Calculated properties

monoclinic Sc$_2$Cr$_2$Ge$_2$C (C2/m, no. 12) by r2SCAN meta-GGA => ΔE$_{hull}$ 46 meV per atom, cohesive energy E$_c$ 4.86 eV/atom, Fermi-level density of states 0.38 per eV per atom, Sommerfeld constant without mass enhancement 6.23 mJ/(mol K²), ρ$_{calc}$ 5.45 g/cm^3
tetragonal Mn$_4$Pt$_{15}$Ga (P4/mmm, no. 123) by r2SCAN meta-GGA => ΔE$_{hull}$ 6 meV per atom, cohesive energy E$_c$ 5.55 eV/atom, Fermi-level density of states 0.74 per eV per atom, Sommerfeld constant without mass enhancement 34.6 mJ/(mol K²), ρ$_{calc}$ 17.87 g/cm^3, formation energy E$_f$ calculated with spin–orbit coupling (SOC) -0.477 eV/atom